Calculations on the Al_As⁰ defect (next to 4 Al) in InAl₂PAs₂ in Imm2 (30 atoms per supercell, pure elements as reference) with RPBE+D3 (remark: doubtful: it includes the strain energy of another functional's geometry) yield an energy of formation of 3.7 eV.

With DFT-PBE, we obtain for the Oᵢ⁰ defect in cadmium monoxide in Fm3̄m (supercell size: 32 atoms, chemical potential limit: Cd-rich) (remark: doubtful) an energy of formation of 3.5 eV.

Calculations on the V_Zr⁰ defect in B1 zirconium(III) nitride (supercell size: 32 atoms, chemical potential limit: Zr-rich) with rVV10 (remark: doubtful: it includes the strain energy of another functional's geometry) yield an energy of formation of 2.6 eV.

Calculations on the V_Zn⁰ defect (site 1 of 3) in CdZn₃O₄ in P3m1 (32 atoms per supercell, pure elements as reference) with DFT-PBEsol (remark: doubtful: it includes the strain energy of another functional's geometry) yield an energy of formation of 5.8 eV.

Calculations on a neutral F interstitial in HfZrGe2O8 in C2 (24-atom cell, from the pure elements) with SevenNet-0 (machine-learned potential) yield an energy of formation of 1.5 eV.

Calculations on the Liᵢ⁰ defect in SrIn₂P₂ in P6₃/mmc (30 atoms per supercell, pure elements as reference) with PBE+D3(BJ) (remark: doubtful: it includes the strain energy of another functional's geometry) yield an energy of formation of -0.1 eV.

With DFT (LDA), we obtain for the Zn_Hf⁰ defect in Cu₂ZnHfS₄ in I4̄ (32 atoms per supercell, pure elements as reference) (remark: doubtful: it includes the strain energy of another functional's geometry) an energy of formation of 3.3 eV.

With r2SCAN+U, we obtain for the V_O⁰ defect in KBaFe₂O₆ in R3̄m (O-rich) an energy of formation of 0.2 eV.

With DFT-PBEsol, we obtain for a neutral Si vacancy (next to 4 Si) in GeSi3 in Amm2 (under +0.75% of biaxial strain in the (11-20) plane, 32-atom cell, Ge-rich) (remark: doubtful) an energy of formation of 3.2 eV.

With DFT (LDA), we obtain for the V_Ti⁰ defect in TiMoSe₂Te₂ in P3m1 (24 atoms per supercell, pure elements as reference) (remark: doubtful: it includes the strain energy of another functional's geometry) an energy of formation of 3.5 eV.

Calculations on the Hᵢ⁰ defect in TaWMo₄P₆ in Pmm2 (24 atoms per supercell, pure elements as reference) with DFT-PBEsol yield an energy of formation of 0.3 eV.

Calculations on a neutral Ti vacancy in TiNb2CN2 in P-3m1 (24-atom cell, from the pure elements) with PET-OMAD-S (machine-learned potential) yield an energy of formation of 3.1 eV.

With DFT-PBEsol, we obtain for the V_Se⁰ defect in Li₃PS₂Se₂ in C2 (32 atoms per supercell, pure elements as reference) an energy of formation of 1.2 eV.

Calculations on a neutral O vacancy (next to 2 Ga and 1 In) in InGa2AlO6 in Cm (30-atom cell, from the pure elements) with vdW-DF (remark: doubtful: it includes the strain energy of another functional's geometry) yield an energy of formation of 2.5 eV.

Calculations on the V_Si⁰ defect (site 2 of 3) in silicon(IV) oxide in C2 (supercell size: 24 atoms, chemical potential limit: O-rich) with PBE+D3 (remark: doubtful: it includes the strain energy of another functional's geometry) yield an energy of formation of 7.6 eV.

Calculations on a neutral Pt vacancy in PtSeTe in P3m1 (27-atom cell, from the pure elements) with PET-OMAD-S (machine-learned potential) yield an energy of formation of 2.2 eV.

Calculations on the Hᵢ⁰ defect in TiRu₃O₈ in R3̄ (24 atoms per supercell, pure elements as reference) with DFT (LDA) (remark: doubtful: it includes the strain energy of another functional's geometry) yield an energy of formation of -1.2 eV.

Calculations on the V_Mo⁰ defect (11-fold site) in Mo₃Al₈ in C2/m (supercell size: 33 atoms, chemical potential limit: Al-rich) with DFT-PBEsol yield an energy of formation of 1.3 eV.

With PET-OMAD-S (machine-learned potential), we obtain for the Ga_Te⁰ defect (next to 4 Ga and 2 In) in InGaTe₂ in P4/mmm (32 atoms per supercell, pure elements as reference) an energy of formation of 1.0 eV.

Calculations on a neutral Sb vacancy in ThSbTe in P4/nmm (24-atom cell, from the pure elements) with DFT-r2SCAN (remark: doubtful) yield an energy of formation of 1.4 eV.

Calculations on a neutral Se vacancy (site 2 of 2) in SnSSe in P3m1 (24-atom cell, from the pure elements) with PBE+D3(BJ) yield an energy of formation of 1.3 eV.

With DFT-PBEsol, we obtain for the V_As⁰ defect (next to 3 Al and 1 In) in InGaAlAs₃ in P3m1 (24 atoms per supercell, pure elements as reference) an energy of formation of 3.2 eV.

Calculations on the V_N⁰ defect in LaBe₃N₃ in Pm3̄n (N-rich) with DFT-r2SCAN yield an energy of formation of 4.2 eV.

With PET-OMat-S (machine-learned potential), we obtain for a neutral Ni vacancy in NiAl3 in Cmmm (48-atom cell, Ni-rich) an energy of formation of 1.4 eV.